Calculated properties

crystal  symmetry  method  resistivity times mean free path, ρλ (mean over directions) [10⁻¹⁶ Ω m²]  resistivity times mean free path, ρλ (in the basal plane) [10⁻¹⁶ Ω m²]  resistivity times mean free path, ρλ (along c) [10⁻¹⁶ Ω m²]  Poisson's ratio (Hill average)  longitudinal speed of sound in a polycrystal [km/s]  transverse speed of sound in a polycrystal [km/s]
NiYP₂  I-4m2  PBEsol  15.66  16.23  14.64  0.235  6.794  3.999
AgPdPtSi  P4mm  PBEsol  12.73  12.08  14.26  0.375  4.356  1.947
SnVTi₂  P4/mmm  PBEsol  12.45  13.06  11.39  0.305  5.674  3.007